Compound & Space group & Theory & Remark & Result \\
\hline
CdI2-type magnesium diiodide & P$\bar{3}$m1 & vdW-DF3-opt2 & - & cell volume 101.5 Å³; number of formula units Z 1 \\
W-Ru-Ag compound WRuAg$_2$ & Cmcm & DFT (r2SCAN) & - & conventional cell volume (16 atoms) 252.9 Å³ \\
Y-Au-Al compound YAu$_8$Al$_4$ & I4/mmm & DFT (r2SCAN) & - & unit cell volume (Z = 2) 457.6 Å³ \\
La-Ni-Zn compound LaNiZn$_4$ & P$\bar{6}$m2 & DFT-PBEsol & - & cell volume V (6 atoms) 99.08 Å³ \\
LaYO$_3$ (lanthanum yttriate) & P3m1 & WC & - & conventional cell volume (5 atoms) 73.26 Å³; volume per atom 14.65 Å³ \\
Ba-Sr-Ga-Sn compound BaSrGa$_2$Sn$_2$ & P4mm & BEEF-vdW & - & cell volume 193.1 Å³; number of formula units Z 1; volume per atom 32.19 Å³ \\
BaHfTi2O7 & Imma & DFT-PBEsol & - & unit-cell volume 533.1 Å³; number of formula units Z 4; volume per atom 12.11 Å³ \\
Sc$_3$SnP$_2$ (scandium tin phosphide) & P6$_3$/mmc & SevenNet-l3i5 (machine-learned potential) & - & cell volume V 248.8 Å³; number of atoms in the cell 12; volume per atom 20.73 Å³ \\
BaSrMg2 & P4/mmm & HSEsol & - & volume of the unit cell 153.4 Å³; number of formula units Z 1; volume per atom 38.35 Å³ \\
Ta-Rh-In compound TaRh$_4$In$_3$ & P4/mmm & DFT (r2SCAN) & - & unit-cell volume (Z = 1) 130.6 Å³ \\
Sc$_2$ZrO (scandium zirconium oxide) & Cmmm & BEEF-vdW & - & cell volume V (Z = 2) 142.1 Å³; volume per atom 17.77 Å³ \\
Pb3Sn2SeTe4 & Imm2 & DFT-PBEsol & - & volume of the unit cell 629.4 Å³; number of formula units Z 2 \\
Ga$_3$PAsSb & P3m1 & DFT-PBE & - & unit-cell volume 148.9 Å³; number of formula units Z 1 \\
Sn$_5$Si$_2$C & P3m1 & SevenNet-0 (machine-learned potential) & doubtful: it relaxed to a cell whose proportions differ from the given one's by over 8% & unit cell volume 205.4 Å³; number of atoms in the cell 8 \\
KSc(CO$_3$)$_2$ & R$\bar{3}$ & DFT (r2SCAN) & - & volume of the conventional unit cell (hexagonal axes, 30 atoms) 383.4 Å³ \\
half-Heusler ScPtSb & - & DFT (r2SCAN) & - & volume of the unit cell (12 atoms) 256.3 Å³ \\